{"compound": "VPt on AlGaN2(10-10)", "method": "DFT (r2SCAN)", "interface energy [J/m^2]": 1.54}
{"compound": "Ta5B6/Si (110) interface", "method": "DFT (r2SCAN)", "interface energy [J/m^2]": 1.43}
{"compound": "NbB on Ge(111)", "method": "DFT (r2SCAN)", "interface energy [J/m^2]": 1.26}
{"compound": "CoSi/SiGe (001) interface", "method": "DFT (r2SCAN)", "interface energy [J/m^2]": 1.67}
{"compound": "WB2 on Si(111)", "method": "DFT (r2SCAN)", "interface energy [J/m^2]": 1.53}
{"compound": "Cu2As on Si(111)", "method": "DFT (r2SCAN)", "interface energy [J/m^2]": 0.27}
{"compound": "Rh on Ge(110)", "method": "DFT (r2SCAN)", "interface energy [J/m^2]": -1.39}
{"compound": "ScCu/AlGaAs2 (001) interface", "method": "DFT (r2SCAN)", "interface energy [J/m^2]": -0.48}